First-principles data

crystal & space group & functional & result \\
\hline
CrFe$_5$Al$_4$ & P4/mmm & GGA-PBEsol & conventional cell volume (Z = 1) 112.7 Å³ \\
HfPtGa & P$\bar{6}$2m & r²SCAN & conventional cell volume (Z = 3) 155.4 Å³; volume per atom 17.27 Å³ \\
Pa$_2$CuC$_2$ & I4/mmm & r²SCAN & conventional cell volume (Z = 2) 157.8 Å³ \\
Ba$_2$GaSn$_2$ & Cmc2$_1$ & PET-MAD-S 1.6 (machine-learned potential) & conventional cell volume (Z = 4) 736.1 Å³ \\
Sc$_2$Ge$_2$Te$_5$ & P$\bar{3}$m1 & rev-vdW-DF2 & conventional cell volume (9 atoms) 256.7 Å³ \\
LaPtP & I41md & r²SCAN & conventional cell volume (Z = 4) 254.7 Å³ \\
YbGa$_2$Al$_2$ & I4/mmm & SevenNet-l3i5 (machine-learned potential) & conventional cell volume 198.2 Å³; number of formula units Z 2 \\
PbHg$_2$Zn$_2$Se$_5$ & R3m & GGA-PBEsol & conventional cell volume (hexagonal axes, Z = 3) 826.8 Å³ \\